Simulation summary

1. MoWC2 [#164]: DFT-LDA conventional cell volume (4 atoms) 40.63 Å³
2. Y2ZnNi3 [#166]: DFT (r2SCAN) conventional cell volume (hexagonal axes) 287.0 Å³, number of atoms in the cell 18
3. MnCo2Ga3 [#123]: HSEsol (remark: doubtful: the cell isn't fully relaxed) conventional cell volume 73.69 Å³, number of formula units Z 1
4. Ti2Sn3O10 [P-421m]: rigid-ion Morse (force field) conventional cell volume (Z = 2) 341.2 Å³, volume per atom 11.37 Å³